Computed values

Q: What does SevenNet-l3i5 (machine-learned potential) give for SrLaNi2Sb2 (space group P-3m1)?
A: The volume of the unit cell is 146.5 Å³ and the number of formula units Z is 1.

Task: estimate the r2SCAN meta-GGA result for MgZrS2 (space group P63/mmc).
Answer: volume of the unit cell 140.5 Å³ and number of atoms in the cell 8

Q: What does optB88-vdW give for GeCl₃ (space group No. 148)?
A: The volume of the unit cell (hexagonal axes, 24 atoms) is 708.8 Å³ and the volume per atom is 29.53 Å³.

Q: What does DFT (PBE) give for CuCoSi₄ (space group No. 166)?
A: The volume of the unit cell (hexagonal axes, Z = 3) is 248.0 Å³.

Q: What does DFT (PBEsol) give for 2H-silicon carbide?
A: The volume of the unit cell is 41.43 Å³, the number of formula units Z is 2 and the volume per atom is 10.36 Å³.

Q: What does PET-OMat-S (machine-learned potential) give for Al₂B₄N₃P₃ (space group No. 8)?
A: The volume of the unit cell (24 atoms) is 253.3 Å³.

Task: estimate the r2SCAN+rVV10 result for tin(II) sulfide (space group No. 216).
Answer: volume of the unit cell 267.8 Å³ and number of formula units Z 4

Task: estimate the DFT (PBEsol) result for elpasolite InKRb₂F₆.
Answer: volume of the unit cell 759.2 Å³ and number of atoms in the cell 40